Calculated properties

1. monoclinic AgSb2Se3Cl (P2_1/m): an optimally tuned hybrid (PBE-based) tuned short-range Hartree–Fock exchange fraction 20.7 %, spread of the Wannier function used for tuning 3.91 Å²
2. LaB3O6 (P21): hybrid DFT (HSE06) calculated smallest direct band-gap energy Eg,dir 7.22 eV, crystal density 5.02 g/cm^3, signed distance to the hull of all other phases (positive above) 10 meV atom⁻¹; vs observed: LaB3O6 (C2/c): density 4.2 g/cm³ (single crystal, X-ray density, X-ray diffraction)